Simulation summary

Task: estimate the GFN1-xTB (tight binding) result for MoSi4C5 (space group R3m).
Answer: unit cell volume (hexagonal axes, Z = 3) 355.4 Å³